Computed values

cubic Be₄FeSn intermetallic (F-43m, #216) by PBEsol+DMFT -> max. long-lived d moment (PM state) 0.000 μ_B, max. d-shell μ_inst 1.604 μ_B
amorphous SiO2, Mo on Si's site, mean over sites, Fermi level at the valence band's top, against bcc Mo and Si by r²SCAN (remark: the same calculation in HSE06 failed its lab check; a learned potential made the glass) -> ΔE_f (charge state +2) 1.60 eV, ΔE_f (charge state +1) 2.34 eV, ΔE_f (charge state 0) 4.95 eV, ΔE_f (charge state -1) 9.92 eV